- lutetium hafnium oxide (Lu2HfO5) (space group Cmcm): PET-OMat, quasi-harmonic to first order, at constant pressure, on a structure that the potential relaxed and DFT didn't heat capacity at constant pressure at 300 K by a learned potential 160.8 J/(mol K)
- NbMo2B6 (space group R-3m): PBEsol mean linear thermal expansion coefficient at 300 K 6.369 10⁻⁶/K, mean Grüneisen parameter at 300 K 1.856, heat capacity at constant pressure at 300 K 152.55 J/(mol K), entropy at 298.15 K 135.27 J/(mol K)
- beryllium zinc telluride (BeZn3Te4) (space group P-43m): PET-OMAD-S (machine-learned potential) mean linear thermal expansion coefficient at 300 K 6.628 10⁻⁶/K, mean Grüneisen parameter at 300 K 0.703, heat capacity at constant pressure at 300 K 186.72 J/(mol K), entropy at 298.15 K 295.68 J/(mol K)
- rocksalt ScBi (space group Fm-3m): PET-OMAD-S (machine-learned potential) mean linear thermal expansion coefficient at 300 K 14.45 10⁻⁶/K, mean Grüneisen parameter at 300 K 1.673, heat capacity at constant pressure at 300 K 49.04 J/(mol K), entropy at 298.15 K 80.66 J/(mol K)